Computed values

crystal  space group  theory  remark  total spin moment [μB per formula unit]
Mo₂AuSe₄  Fd3̄m, #227  PBEsol  not the ground state  3.28
SrFeAl₂  Cmcm, #63  SCAN+rVV10  not the ground state  2.19
FeSc₂TiO₆  P1, #1  r2SCAN+U  -  0.00
cubic Laves phase YbCo₂  -  r2SCAN  -  2.96
Mn₂Fe₃Ni₇  Fmmm, #69  LDA  another spin order may be lower  16.51
Pu₃ICl₇  P3m1, #156  r2SCAN+rVV10  -  16.00
Mn₃Zn₂Al  P4/mmm, #123  PBE  another spin order may be lower  8.39
Mn₂OTe  P6̄m2, #187  PBEsol  -  0.00
HfTa4Fe  C2/m  r2SCAN+rVV10  -  0.39
YNi₂Sn₂  P4/nmm, #129  r2SCAN  -  0.00
alpha-quartz SiO2  P3221  r2SCAN+rVV10  -  0.00
Ba2Tc2O3(PO4)2  R-3m  HSE06  -  0.00
SrV₂O₅  Pmmn, #59  TASK  -  0.00
Na₂ZnMnO₄  P2/m, #10  r2SCAN+U  -  0.00
VMn₂Hf  Fm3̄m, #225  BLYP  doubtful  0.52
AgSbTe  C2/m, #12  HSE06  -  0.00